Crystal & Space group & Case & Theory & Remark & Result \\
\hline
RaMnOsO6 & C2 & - & HSE & - & computed least direct gap 1.58 eV \\
Fm-3m Au(110) on I-43m Li3NbO4(100), fit 3 & - & - & r²SCAN+rVV10 with HSE06 band edges & this method failed a lab check: a barrier's change between two metals on one substrate & electron barrier 2.26 eV; hole barrier 3.23 eV \\
Rb5Li6B11O22 & C2 & - & r²SCAN & - & largest longitudinal e 0.11 C/m²; largest longitudinal d 4.0 pC/N; largest longitudinal g 66.8 mV m/N; largest thickness coupling k2 0.2 %; largest clamped film e31f 0.27 C/m²; largest harvesting figure 1.2 GPa \\
InGa2S2Se & Cm & - & MACE-MPA-0+D3(BJ) (machine-learned potential) & - & bulk modulus 30 GPa \\
Ru2Si3 & Pbcn & - & HSE06 + SOC & - & undoped Seebeck coefficient (600 K) 571 μV/K; undoped Seebeck coefficient (900 K) 387 μV/K \\
TaVCo2 & P4/mmm & - & r²SCAN & - & site moments (Ta) 0.10 μB; site moments (V) 0.67 μB; site moments (Co) 1.59 μB \\
Ir3Zn22 & C2/m & - & r²SCAN & - & states at the Fermi level per eV per atom of its element (Ir 5d) 0.47; states at the Fermi level per eV per atom of its element (Zn 3d) 0.007 \\
Zn2In3 & - & film with its surfaces parallel to the (100) planes, about 11 Å thick, with Al for the outermost In & GGA-PBEsol & doubtful & density of states within about 0.2 eV of the Fermi level 0.489 states/eV per atom \\